With DFT-r2SCAN, we obtain for GaV4GeC2 (space group P-6m2, hexagonal) a nearest-neighbour V–C distance of 2.02 Å, a nearest-neighbour V–Ge distance of 2.60 Å and a nearest-neighbour V–Ga distance of 2.69 Å.